Interstitial Ni in Zr8C4O3 [C2/m] was studied in r²SCAN, where its binding energy of one added Ni atom equals -1.10 eV, its volume that one added Ni atom takes up equals 9.9 Å³ and its change of the cell's net moment with one Ni atom added equals 0.00 μB.